First-principles data

Within r2SCAN+rVV10, αII-VO5P (300 K) is found to have a lattice thermal conductivity κL in the a direction of 14 W/(m·K), a κ_lat (b axis) of 14 W/(m·K) and a LTC along the c-axis of 2.9 W/(m·K).
Au8Ag2Ca (C2/m, no. 12) was studied in r²SCAN, where its mean Bader basin volume V_Bader of Ca equals 11.4 Å3, its mean Bader basin volume V_Bader of Ag equals 15.7 Å3 and its mean Bader basin volume V_Bader of Au equals 19.6 Å3.
Within HSE06+SOC, hole transport in CdLaCsTe3 (Cmcm, no. 63) is found to have a 900 K Seebeck coefficient when doped to 1e+18 carriers per cubic centimeter of 651 μV K⁻¹, a 900 K Seebeck coefficient when doped to 1e+19 carriers per cubic centimeter of 454 μV K⁻¹, a 900 K Seebeck coefficient when doped to 1e+20 carriers per cubic centimeter of 262 μV K⁻¹ and a 900 K Seebeck coefficient when doped to 1e+21 carriers per cubic centimeter of 100 μV K⁻¹.
Within r²SCAN, GaZnCo2Pt2Hf2 (P-4m2, no. 115) (under 1.5 GPa) (remark: doubtful) is found to have a mean atomic volume of 15.0 A^3/atom.
Within r2SCAN+rVV10, BeK2Rb2P2 (R-3m, no. 166) is found to have an energy above the hull (EAH) of 1 meV per atom, an energy of cohesion of 2.57 eV/atom and a crystal density of 2.26 g/cm3.
Mo2LaSbO9 (C2/c, no. 15) was studied in r²SCAN, where its energy above the hull (EAH) equals 0.0 meV per atom, its energy of cohesion equals 5.72 eV/atom, its crystal density equals 4.45 g/cm3 and its ΔHf (incl. SOC) equals -2.389 eV/atom.
Within r²SCAN, Zn2AuSrGe (I4mm, no. 107) is found to have an elastic shear modulus of 34.7 GPa, an elastic modulus (E) of 89.7 GPa, a Poisson's ratio of 0.29, a crystal density of 7.91 g/cm3, a bulk modulus (K) of 72.3 GPa and a Ranganathan–Ostoja-Starzewski anisotropy index of 0.35.
PtCuMo4Nb2 (Pmmm, no. 47) was studied in PBEsol, where its mean atomic volume equals 15.3 A^3/atom.
Within r²SCAN, Zn2Gd (Imma, no. 74) is found to have an elastic stiffness C44 of 26.6 GPa, an elastic stiffness C55 of 43.9 GPa and an elastic stiffness C66 of 32.9 GPa.
VCrBa2SO5 (I4mm, no. 107) (in the Ba2CrNbSO5 lattice) was studied in r²SCAN, where its average nearest-neighbor distance ⟨dNN⟩ equals 2.141 Å and its average distance from the V site to its 5 nearest neighbors equals 1.899 Å.
Ta2Se3 (P21/m) (+1.2% biaxial strain in the (100) plane) was studied in r²SCAN, where its lowest ω_opt(Γ) (< 0 if imaginary) equals 66.18 1/cm.
Ru2MgY3 (P4/mmm, no. 123) was studied in r²SCAN, where its unscreened plasma frequency equals 4.37 eV, its vF,rms equals 5.30 ×10⁵ m/s, its ρ·λ equals 14.7 ×10⁻¹⁶ Ω m², its lowest plasma frequency ωp equals 4.33 eV, its maximum plasma frequency equals 4.40 eV and its resistivity–mean free path product along the best axis equals 14.6 ×10⁻¹⁶ Ω m².
CaLaCoCu (Amm2) was studied in PBEsol, where its lowest ω_opt(Γ) (< 0 if imaginary) equals 72.01 1/cm.
CsTl2MgCl5 (Immm) was studied in r2SCAN+rVV10, where its Vzz at the Cs nucleus equals 5.42 ×10²¹ V/m², its EFG asymmetry parameter η at the Cs site equals 0.26, its Cs quadrupolar coupling constant CQ (absolute value) equals 0.450 MHz, its highest nuclear quadrupole resonance frequency of cesium equals 0.096 MHz, its Vzz at the Tl nucleus equals -5.15 ×10²¹ V/m² and its EFG asymmetry parameter η at the Tl site equals 0.10.
Within r2SCAN+rVV10, Mo2FeBi3O12 (C2/c, no. 15) (remark: in its own antiferromagnetic order) is found to have a total magnetic moment per atom of 0.00 Bohr magnetons per atom.
the Nb (100)–single-layer h-BN interface was studied in r2SCAN+rVV10, where its energy per unit area to separate the interface into unrelaxed slabs equals 1.073 J/m^2, its interfacial spacing equals 2.433 Å, its WF of the contact equals 3.688 eV and its ΔE_vac on adding the sheet equals -0.718 eV.
Within PBE0, silicon substituting for aluminum adjacent to the nitrogen self-interstitial in AlN (remark: the host may rearrange around Si_Al–N_i(-2)) is found to have an association energy for Si_Al (q = +1) + N_i (q = -3) ⇌ (Si_Al-N_i) (q = -2) (energy released on pairing) of 2.01 eV.
Within HSE06, ZrPtPd2 (P4/mmm) is found to have a mean atomic volume of 16.0 A^3/atom.
Within r2SCAN+rVV10 shifted to the HSE06 gap, AlCa3Sb3 (Cmce, no. 64) is found to have a n(0) of 3.16, a high-frequency dielectric constant ε∞ of 9.98, a refractive index at a wavelength of 589 nm of 3.93, a Δn(λ → ∞) of 0.091, a refractive-index anisotropy at 589 nm of 0.227 and a direct optical absorption onset E_onset at 1 μm⁻¹ of 1.54 eV.
Within r2SCAN+rVV10 with HSE06 band edges, a vacancy on the oxygen sublattice in Li2HPO3·H2O (P21/c, no. 14) (Wyckoff position 4e at (0.11, 0.51, 0.9), chemical potentials fixed by the host's decomposition products) (remark: further charges may be stable) is found to have a formation energy (EF = Eg/2) of 2.02 eV.
Mn4WSiB2 (I4/mcm, no. 140) was studied in r²SCAN (remark: the magnetic order is undecided), where its maximum local magnetic moment equals 2.70 μ_B, its magnetic polarization J equals 0.00 T, its absolute value of the spin polarization at EF equals 0.00 % and its energetic preference for ferromagnetism over the lowest-lying alternative ordering equals -2 meV per magnetic atom.
Within r²SCAN, GaAlTeSSe (Cc, no. 9) ((1,1) superlattice) is found to have a mean atomic volume of 28.8 A^3/atom.
Within r²SCAN, CaYMgAl (F-43m) is found to have a dNN(Ca–Al) of 3.24 Å, a dNN(Ca–Mg) of 3.24 Å and a dNN(Y–Mg) of 3.24 Å.
Within r²SCAN, Ga2MgTe2Se2 (C2, no. 5) is found to have a phononic thermal conductivity κph parallel to the crystallographic a axis at 300 K from the BTE at the r2SCAN level of 5.06 W/(m·K), a b-axis lattice thermal conductivity at 300 K from the Boltzmann transport equation with r2SCAN of 6.07 W/(m·K), a phonon thermal conductivity along the c axis at 300 K from r2SCAN Boltzmann transport calculations of 4.67 W/(m·K), a κ-weighted median phonon MFP (r2SCAN, BTE, 300 K) of 78.3 nm, a Tr(κL)/3 of the isotopically pure material at 300 K (BTE, r2SCAN functional) of 5.35 W/(m·K) and a four-phonon scattering fraction for heat-carrying modes at 300 K from the Boltzmann transport equation with r2SCAN of 8.0 %.